Simulation summary

HSE06 gives Ge on Ga's site next to Ti on Ga's site in β-Ga2O3 (space group C2/m) an ε(2+/1+) − E_v of 3.18 eV and an E_c − ε(2+/1+) of 1.01 eV.

r2SCAN+rVV10 predicts that Fm-3m Al(111) on P3221 SiO2(01-11) has a shortest interfacial contact distance of 1.74 Å and a dipole-induced potential shift at the interface of -1.12 eV.